Computed values

r²SCAN run on Cu₇Si (Fm3̄m, no. 225) finished: mean phonon frequency (Cu) = 167 cm-1, mean phonon frequency (Si) = 245 cm-1